[r²SCAN+rVV10 with HSE06 band edges] orthorhombic ScSi (010) deposited on hexagonal WS2 (0001) (remark: this method failed a lab check: a barrier's change between two metals on one substrate): n-type barrier height = 0.39 eV, p-type barrier height = 1.12 eV
[DFT-HSE06] Al-for-In substitution at the TiN/InP interface, TiN(001) ∥ InP(001), 1.43×10¹⁴/cm² (remark: the Fermi level reaches a band edge; an idealized interface; the same calculation in r2SCAN failed its lab check on Si and Ge): n-type Schottky barrier height = 0.03 eV, Schottky barrier height to p-type material, φBp = 1.32 eV